Within r²SCAN+U, TlCrP2O7 (P21/c) is found to have a mean on site force constant (Tl) of 35 N/m, a mean on site force constant (Cr) of 364 N/m, a mean on site force constant (P) of 1003 N/m and a mean on site force constant (O) of 369 N/m. Sc2OBr3 (C2/m) was studied in r²SCAN+rVV10, where its distance to the next valence band equals 2.84 eV. AuInSn intermetallic (P$\bar{1}$) was studied in r²SCAN, where its electrons per atom (filled shells, Sn 5s) equals 1.6, its band centre from the Fermi level (filled shells, Sn 5s) equals -7.21 eV, its electrons per atom (filled shells, Sn 5p) equals 2.5 and its band centre from the Fermi level (filled shells, Sn 5p) equals -3.66 eV. scandium aluminum tin nitride (Sc$_4$AlSnN) (Cmcm) was studied in r²SCAN, where its formation energy equals -1.0 eV/atom. magnesium cobalt ruthenium silicide (MgCoRuSi) (F$\bar{4}$3m) was studied in r²SCAN, where its log moment slope with log volume equals 8.77 and its hydrostatic bulk modulus equals 170 GPa. barium chromium oxide (Ba$_5$Cr$_5$O$_{14}$) (C2/m) was studied in r²SCAN+U, where its gap slope with pressure equals 5.3 meV/GPa, its calculated gap slope with log volume equals -0.58 eV, its calculated least direct gap slope with log volume equals -0.47 eV, its log moment slope with log volume equals 0.25 and its hydrostatic bulk modulus equals 109 GPa. magnesium indium sulfide (MgIn$_2$S$_4$) (Fd$\bar{3}$m) was studied in r²SCAN, where its elastic constant (C11) equals 92.6 GPa, its elastic constant (C12) equals 62.3 GPa and its elastic constant (C44) equals 41.0 GPa. copper on a diamond(001) substrate was studied in r²SCAN, where its interface energy equals 4.01 J/m².